ordered Si0.5Ge0.5 [F-43m], interstitial Cu (Cu(i)) diffusion, ordered zinc-blende, neutral charge state, unpaired electrons: 1
functional: HSE06
remark: At the lowest form or the saddle a carrier is only weakly bound, and spreads over much of the supercell; The lowest form's or the saddle's largest moves, in the smaller cell and then in HSE06, add up to over 0.8 Å, so HSE06's value is less sure
ΔEm for 3D migration: 0.39 eV

Ag3GeP7 [P21/m]
functional: r2SCAN with spin–orbit coupling
SOC-induced valence-band spin splitting: 0.00 meV
VB spin-splitting coefficient α: 0.00 eV Å
conduction band spin-splitting energy: 0.00 meV
conduction-band spin-splitting constant α: 0.00 eV Å

NaCaCoH6 [F-43m]
functional: vdW-DF-C09
volume: 9 Å^3/atom

Li3Ce2PuS6 [C2/m]
functional: r²SCAN
E_VBM − E_VBM(opposite spin): 2.02 eV
energy of the other spin channel's band edge above the conduction band minimum: 0.59 eV

LaAg4Al8 [I4/mmm]
functional: r²SCAN
imaginary part of the dielectric constant due to interband transitions at 0.5 eV: 90
imaginary part of the dielectric constant due to interband transitions at 0.75 eV: 57
imaginary part of the dielectric constant due to interband transitions at 1 eV: 53
imaginary part of the dielectric constant due to interband transitions at 1.25 eV: 44
imaginary part of the dielectric constant due to interband transitions at 1.5 eV: 39
imaginary part of the dielectric constant due to interband transitions at 2 eV: 31

AgLa2Y [P4/mmm]
functional: optB88-vdW
remark: doubtful
mean Fermi speed: 2.757 10⁵ m/s

CsSb2F7 [C2/c]
functional: r²SCAN
vibrational Helmholtz energy A_vib at 50 K: 40 meV/atom
vibrational Helmholtz energy A_vib at 100 K: 35 meV/atom
vibrational Helmholtz energy A_vib at 200 K: 15 meV/atom
vibrational Helmholtz energy A_vib at 298 K: -15 meV/atom
vibrational Helmholtz energy A_vib at 600 K: -147 meV/atom
vibrational Helmholtz energy A_vib at 1000 K: -380 meV/atom

HfTiS4 [P2/m]
functional: r2SCAN+rVV10 and r2SCAN
wavenumber ν̃ of the most intense IR line: 131 cm-1
integrated IR intensity (strongest peak): 1947 km/mol
total infrared intensity: 6337 km/mol
highest polar longitudinal optical phonon frequency: 364 cm-1

Mg3Zn6Ga5 [Pmmn]
functional: r²SCAN
closest Zn–Zn contact distance: 2.49 Å
NN Zn–Ga separation: 2.51 Å
NN Mg–Zn separation: 2.83 Å
NN Mg–Ga separation: 2.93 Å

Mg3Zn3SeTe5 [P3m1]
functional: PBEsol
lowest optical phonon frequency at Γ (imaginary shown as negative): 20.72 cm-1
direction-averaged lattice contribution to the thermal conductivity at 300 K: 3.701 W/m-K
lattice thermal conductivity κ⊥ (normal to c) at 300 K: 4.242 W/m-K
mean κ_lat of the monoisotopic crystal at T = 300 K: 3.789 W/m-K

C15H18N2O4S [P-1]
functional: r2SCAN+rVV10
energy above the ground-state hull: 214 meV/atom
energy of cohesion: 4.77 eV per atom
ρ: 1.49 g/cm3

HfFeIrGa [F-43m]
functional: r²SCAN
d ln M/d ln V: 6.39
K: 188 GPa

Ti3TaFe2NiIrAs4 [P2]
functional: r2SCAN with the gap of HSE06, with independent particles
365 nm k value of the film: 3.04
real part of the film's complex refractive index at 365 nm: 4.03

BaCaZn [P4/mmm]
functional: SOGGA
remark: doubtful: it includes the strain energy of another functional's geometry
heat of formation: -0.1 eV per atom

Hf4VZn3 [P4/mmm]
functional: r2SCAN with spin–orbit coupling
μ_orb of V (spins ∥ c): -0.134 Bohr magnetons

K2ScAlO4 [I-4]
functional: r²SCAN
electron density-of-states effective mass: 0.49 m_0
effective conduction band density of states (300 K): 8.5e+18 cm^-3
spacing of the two lowest CBs: 1.85 eV
hole eff. mass: 3.5 m_0
m*_DOS,h: 5.2 m_0
effective valence band density of states (300 K): 3e+20 cm^-3

H2TeAsF5 [P21]
functional: G0W0+BSE
remark: doubtful: the cells may differ in a second way, such as a distortion that only some of them made, so their differences needn't come from the stated change
EB of the lowest-lying direct exciton: 1.967 eV
optical gap (lowest bright exciton): 4.902 eV
refractive index at λ = 589 nm from the Bethe–Salpeter equation: 1.623

Zr3Pd4In2 [P-3m1]
functional: r²SCAN
perceptual lightness L*: 74
colour parameter a*: 1
yellowness (b*): 4
chroma (C*ab): 5

Ag2(NO3)Cl [Pnma]
functional: r²SCAN
average volume of silver atoms by Bader partitioning: 18.6 Å^3
average volume of nitrogen atoms by Bader partitioning: 5.4 Å^3
average volume of chlorine atoms by Bader partitioning: 24.0 Å^3
average volume of oxygen atoms by Bader partitioning: 12.5 Å^3

CaLaRh2N2 [P-4m2]
functional: r²SCAN
occupation n_2p per N atom: 4.1
centroid of the occupied N 2p PDOS (EF = 0): -4.54 eV

Tl2Zr3OF12 [R-3m], 300 K
functional: r²SCAN
100 × F_cubic/F_harmonic at classical thermal displacements: 15
four-phonon scattering as a percentage of all scattering of heat-carrying phonons: 13
percentage contribution of tunneling to thermal conductivity: 52

TiTaW [P3m1], (11-20) face, 4.5 Å thick
functional: EAM (force field)
E_surf: 1.9 J m⁻²

In2Au4PBi [I4/mmm]
functional: PET-OMat-S (machine-learned potential)
lowest optical phonon frequency at Γ (imaginary shown as negative): -68.04 cm-1

CoGaSn2Te [P4/mmm]
functional: r²SCAN
remark: metallic, and in good metals electrons carry most of the heat
ratio of bulk to shear moduli (K/G): 1.89
longitudinal elastic wave velocity (vl): 4.24 km s⁻¹
transverse sound velocity: 2.36 km s⁻¹
Debye-averaged speed of sound: 2.63 km s⁻¹
Debye temp.: 275 K
κL,min: 0.62 W/m-K

SrHAsO4·H2O [Pbca]
functional: r²SCAN
elastic stiffness C11: 95.0 GPa
elastic stiffness C12: 47.2 GPa
elastic stiffness C13: 30.7 GPa
elastic stiffness C22: 106 GPa
elastic stiffness C23: 40.1 GPa
elastic stiffness C33: 78.8 GPa

KMgPCl6 [P312], +3.6% biaxial strain in the (10-10) plane
functional: r²SCAN
E_strained − E_unstrained: 4.863 meV/atom
mean in-plane normal stress in the tension-positive convention: 0.765 GPa

Sc3Sb2S [Immm], lattice parameters set to Sc3As2S values
functional: r²SCAN
lowest optical phonon frequency at Γ (imaginary shown as negative): 62.77 cm-1

Mn4Si5O15 [P-1]
functional: HSE06
calculated minimum direct energy gap: 2.49 eV

UMo2 [Cmcm]
functional: r²SCAN
near-Fermi-level density of states (DOS, window half-width ≈ 0.4 eV): 1.750 states/eV per atom

HgCdS2 [P-4m2]
functional: r2SCAN+rVV10 and r2SCAN
wavenumber ν̃ of the most intense IR line: 201 cm-1
integrated IR intensity (strongest peak): 876 km/mol
total infrared intensity: 1379 km/mol
highest polar longitudinal optical phonon frequency: 283 cm-1

CaLa2TiO6 [R3]
functional: PBEsol
lowest optical phonon frequency at Γ (imaginary shown as negative): 88.41 cm-1
orientationally averaged electronic relative permittivity εr,∞: 5.115
n_avg (long-wavelength limit, mean over directions): 2.262
birefringence Δn (ne − no): -0.077

PbTaF7 [P21/m], conduction electrons
functional: HSE06 with spin–orbit coupling
S at carrier concentration 1e+18 cm⁻³ and T = 900 K: -743 μV/K
S at carrier concentration 1e+19 cm⁻³ and T = 900 K: -544 μV/K
S at carrier concentration 1e+20 cm⁻³ and T = 900 K: -347 μV/K
S at carrier concentration 1e+21 cm⁻³ and T = 900 K: -155 μV/K